Calculated properties

According to r2SCAN with HSE06 band edges, a V<sub>Ge</sub> center in orthorhombic barium digermanide (site 4c at 0.42 0.25 0.59, in the growth that favours it most) has an E<sub>form</sub> (E<sub>F</sub> at midgap) of 0.70 eV.